Computed values

| Crystal | Theory | Separation between the metal and substrate slabs [Å] |
|---|---|---|
| Cr(110)/LiNbO₃(112̄0) stack | r2SCAN+rVV10 | 1.29 |